| formula | symmetry | method | nearest-neighbour Zr–Br distance [angstrom] | nearest-neighbour Cs–Br distance [angstrom] |
|---|---|---|---|---|
| CsZr2Br9 | P2/c | r2SCAN+rVV10 | 2.51 | 3.75 |